Q: What does r2SCAN+U give for Al2MoO6 (P4_2/mnm)?
A: The surface V_O formation energy is 0.55 eV.